According to a calculation of effective masses (r2SCAN on HSE06's structure, without spin-orbit coupling), Zn3BeSe4 (P-43m) has a vertical energy spacing from the valence band edge to the next band below of 0.00 eV. At the r2SCAN level, Ag2CdSnSeS3 (Cm) shows a bulk modulus K of 55 GPa.